Calculated properties

When Hf₃Zn₅ (space group Cmcm, #63) is calculated with ab initio molecular dynamics (r²SCAN, at a learned potential's melting point), the volume of the crystal at the calculated melting point, by ab initio dynamics is 17.70 Å³ per atom.